{"formula": "Co4Ni3Pt", "sg": "Pmm2", "case": "(010) in-plane biaxial strain of +2%", "xc": "PET-OMat-S (machine-learned potential)", "strain energy Es [meV atom⁻¹]": 6.770, "mean in-plane stress σ∥ (positive = tensile) [GPa]": 4.453}